optB86b-vdW gives Hg$_3$(BF$_4$)F (space group I$\bar{4}$) a ρ of 4.88 g/cm^3 and a ΔE vs. competing phases of 65 meV per atom.